DFT results

Task: estimate the DFT (PBE) result for AgMo3 (space group Pm-3m).
Answer: density of states within about 0.2 eV of the Fermi level 0.627 states/eV per atom, mean Fermi velocity 6.156 10⁵ m/s, shear modulus (Hill average) 88.54 GPa, Young's modulus (Hill average) 234.5 GPa, elastic constant C11 275.9 GPa and elastic constant C12 196.2 GPa